Crystal  Space group  System  Functional  Magnetic moment [μB per atom]
TiMn2Pd8  C2/m  -  r2SCAN  0.00
Sn4Ni4Sr3  I-43m  -  r2SCAN  0.18
Nb5N6  P63/mcm  -  r2SCAN  0.00
MnCuLaSe3  P21/m  -  r2SCAN  0.00
Ba7SrO16  I-42m  -  PBE0  0.00
manganese tetraboride (MnB4)  Pnnm  (010) face, 8.0 Å thin film  r2SCAN  0.25
CdMg3Se4  P-43m  -  r2SCAN  0.00
InPd4NiAs  P4/mmm  -  r2SCAN  0.00